Simulation summary

CsGa7 (space group R-3m), electrons by r2SCAN + spin-orbit coupling (remark: The undoped crystal's own electrons and holes change the coefficient by 10 μV/K or more up to 10²¹ per cm³ at 300 K, up to 10²¹ at 600 K and up to 10²¹ at 900 K, and the second set's often at heavier doping and lower temperature too. Those values hang on the overlap, and on giving electrons and holes the same relaxation time. r2SCAN can close a real gap. HSE06 gives these bands no gap) -> thermopower at room temperature for a doping level of 1e+18 cm⁻³ -28 uV/K, thermopower at room temperature for a doping level of 1e+19 cm⁻³ -28 uV/K, thermopower at room temperature for a doping level of 1e+20 cm⁻³ -27 uV/K, thermopower at room temperature for a doping level of 1e+21 cm⁻³ -14 uV/K
Ca3YGa4 (space group P4/mmm, No. 123) by DFT-r2SCAN -> modulus of elasticity in shear 30.4 GPa, modulus of elasticity 75.2 GPa, Poisson's coefficient ν 0.24, ρ 4.25 g/cc, bulk modulus of elasticity 47.4 GPa, universal anisotropy index A^U 1.9
ordered Hf0.5Zr0.5O2 (space group P2_1, No. 4), S substituting for O, 2a (0.43, 0.14, 0.37) by r2SCAN with HSE06 band edges (remark: further charges may be stable) -> charge-state transition level (4+/2+) referenced to the VBM 1.33 eV, charge-state transition level (4+/2+) under the CBM 4.38 eV, charge-state transition level (2+/0) referenced to the VBM 1.83 eV, charge-state transition level (2+/0) under the CBM 3.87 eV
P21/c La2SiO5(100) on Pnma YF3(101) by r2SCAN+rVV10 -> ideal work of separation 1.23 J m-2, minimum atom–atom distance between film and substrate 2.19 Å, interface dipole -1.56 eV
Ni4Ga3Ge (space group Im-3m, No. 229), C interstitial defect by DFT-r2SCAN -> single-atom carbon binding energy in the host -2.77 eV, effective volume of one added carbon atom 12.5 Å³, C-induced change in net cell magnetic moment (one atom added) 0.00 μ_B
Li2AgF6 (space group P4_2/mnm, No. 136) by r2SCAN shifted to the HSE06 gap -> RI (long-wavelength limit) 2.03, ε∞ 4.12, index of refraction at 589 nm 2.47, long-wavelength birefringence 0.091, birefringence value (Δn) at λ = 589 nm 0.520, E_onset (direct absorption, α = 1/μm) 2.46 eV
TaAl2 (space group Cmcm, No. 63) by DFT-r2SCAN -> average Bader charge of Ta -0.68 e, average Bader charge of Al 0.34 e
BaAuScSe3 (space group P2_1/m, No. 11) by r2SCAN + spin-orbit coupling (remark: The undoped crystal's own electrons and holes change the coefficient by 10 μV/K or more up to 10¹⁹ per cm³ at 600 K and up to 10²⁰ at 900 K, and the second set's often at heavier doping and lower temperature too. Those values, of which some even have their sign reversed, hang on the gap, and on giving electrons and holes the same relaxation time. r2SCAN usually makes a gap too narrow. HSE06 gives these bands a gap of 0.87 eV) -> undoped electrical conductivity normalised by relaxation time τ (third principal axis, 300 K) 0.00021 ×10¹⁸ per Ω m s, undoped electrical conductivity normalised by relaxation time τ (third principal axis, 600 K) 0.018 ×10¹⁸ per Ω m s, undoped electrical conductivity normalised by relaxation time τ (third principal axis, 900 K) 0.085 ×10¹⁸ per Ω m s
RhRuSe4 (space group P2_1/c, No. 14) by DFT-r2SCAN -> shortest Ru–Se bond length 2.47 Å, shortest Rh–Se bond length 2.51 Å
orthorhombic manganese monophosphide (space group Pnma, No. 62), (101) slab, P termination above P and 2 Mn by DFT-r2SCAN -> surface energy per unit area 1.2 J m-2
Au7P10I (space group P-31m), electrons by r2SCAN + spin-orbit coupling (remark: The undoped crystal's own electrons and holes change the coefficient by 10 μV/K or more up to 10¹⁸ per cm³ at 600 K and up to 10¹⁹ at 900 K, and the second set's often at heavier doping and lower temperature too. Those values hang on the gap, and on giving electrons and holes the same relaxation time. r2SCAN usually makes a gap too narrow. HSE06 gives these bands a gap of 0.83 eV) -> thermopower at 600 K for a doping level of 1e+18 cm⁻³ -412 uV/K, thermopower at 600 K for a doping level of 1e+19 cm⁻³ -283 uV/K, thermopower at 600 K for a doping level of 1e+20 cm⁻³ -118 uV/K
AuGeAs (space group C2, No. 5), Sn substituting for As by DFT-HSE06 -> acceptor ionization energy (0/1-) 0.00 eV, charge-state transition level (0/1-) under the CBM 0.45 eV